Calculations on Li3BaCd (Fmm2) with DFT (r2SCAN) yield a conventional cell volume of 1697 Å³ and a number of formula units Z of 12. Calculations on rock-salt ZrN (Fm-3m) with AM05 yield a conventional cell volume (8 atoms) of 94.77 Å³. With r²SCAN-L, we obtain for rhombohedral Al3AsBi4In2 (R3m, No. 160) a conventional cell volume (hexagonal axes, Z = 3) of 984.5 Å³. Calculations on Ba2CoMoO6 (Fm-3m) with SevenNet-0 (machine-learned potential) (remark: not the ground state) yield a conventional cell volume (40 atoms) of 553.9 Å³ and a volume per atom of 13.85 Å³. With DFT-PBEsol, we obtain for SrNiF6 (R-3) a conventional cell volume (hexagonal axes) of 322.9 Å³ and a number of formula units Z of 3. With r²SCAN+U, we obtain for Ga3MoO6 (R-3) a conventional cell volume (hexagonal axes) of 613.2 Å³ and a number of formula units Z of 6. Calculations on cubic ordered Ba0.75Sr0.25 (Fm-3m, No. 225) with revPBE yield a conventional cell volume of 912.3 Å³, a number of atoms in the cell of 16 and a volume per atom of 57.02 Å³. Calculations on RuCoSi4 (R-3m) with DFT-PBEsol yield a conventional cell volume (hexagonal axes) of 244.6 Å³ and a number of atoms in the cell of 18.